Within DFT (r2SCAN), the (11-20) surface plane of La3AlTiS7 (No. 173) (remark: on (11−20), C next to La, H to S) is found to have a r²SCAN barrier height E_b for dissociative chemisorption of gaseous CH4 of 1.42 eV, a DFT-r2SCAN reaction barrier for CH4 dissociation from the adsorbed molecular precursor of 1.71 eV, a r²SCAN transition state energy for dissociative chemisorption of CH4 of 1.42 eV and a r2SCAN dissociative adsorption energy of CH4 (adjacent fragments) of 1.18 eV.